First-principles data

AsSSe (C2/m) by r²SCAN+rVV10 -> electron mass within layers 0.97 m_e, electron density of states mass 0.55 m_e, effective density of conduction states at 300 K 1e+19 per cm³, distance to the next conduction band 1.04 eV, hole mass 0.56 m_e, hole mass within layers 0.41 m_e
Mo2SSe2Te (P3m1) by HSE06+SOC -> undoped Seebeck coefficient with scattering by density of states (300 K) -43 μV/K, undoped Seebeck coefficient with scattering by density of states (600 K) -68 μV/K, undoped Seebeck coefficient with scattering by density of states (900 K) -70 μV/K